DFT results

Calculations on tetragonal Ni8Pt (I4/mmm) with r2SCAN yield an elastic constant (C11) of 386 GPa, an elastic constant (C12) of 108 GPa, an elastic constant (C13) of 179 GPa, an elastic constant (C33) of 315 GPa, an elastic constant (C44) of 137 GPa and an elastic constant (C66) of 68.2 GPa.
Calculations on TaMoAs2 (Imm2) with LDA yield a lowest optical phonon at the zone centre (negative if imaginary) of 128.2 cm⁻¹.
With r2SCAN, we obtain for orthorhombic Ta2AlB2 (Pmmn) a density of 11.42 g/cm³, an energy above competing phases of 34 meV/atom, a cohesive energy of 7.03 eV/atom and a states at Fermi level of 0.24 per eV per atom.
With PBE0, we obtain for Si at the Al position (SiAl) in theta-Al2O3 (C2/m) a transition level above valence band (+1/-1) of 6.58 eV.
With HSE06, we obtain for Sn2GeC9 (P3m1) a lowest optical phonon at the zone centre (negative if imaginary) of -72.12 cm⁻¹.
Calculations on hexagonal Hf5TiS6 (P-62m) with PET-OMAD-S (machine-learned potential) yield a volume of 16.3 Å³/atom.
With PBEsol, we obtain for orthorhombic Eu2BiSb2 (Immm) (-1% uniaxial strain along [010]) a volume of 29.5 Å³/atom.
Calculations on monoclinic Ag8In2Sn (C2/m) with r2SCAN yield a mean Bader basin volume (Ag) of 18.4 Å³, a mean Bader basin volume (In) of 19.1 Å³ and a mean Bader basin volume (Sn) of 20.7 Å³.
Calculations on trigonal CaPd5C3 (P3) with r2SCAN yield a formation energy of -0.18 eV/atom.
With r2SCAN, we obtain for tetragonal Ho11In6Ge4 (I4/mmm) a mean Bader charge (Ho) of 1.44 e, a mean Bader charge (In) of -1.27 e and a mean Bader charge (Ge) of -2.05 e.
With PET-MAD-S 1.6 (machine-learned potential), we obtain for CaSn2 (R-3m) an elastic constant C44 of 32.01 GPa, a Poisson's ratio (Hill average) of 0.203, a longitudinal speed of sound in a polycrystal of 3.982 km/s, a transverse speed of sound in a polycrystal of 2.432 km/s and an elastic Debye temperature of 252.6 K.
With HSE06+SOC, we obtain for ScAl2CON (R-3m) a undoped carriers of each sign (600 K) of 3.6e+15 per cm³ and a undoped carriers of each sign (900 K) of 2e+17 per cm³.